We ran r2SCAN+rVV10 on a carbon-on-indium substitution (site 2 of 2) in In2Te5 (P1) (1 out of 8) and found that its computed E_LUMO − E_HOMO is 0.000 eV.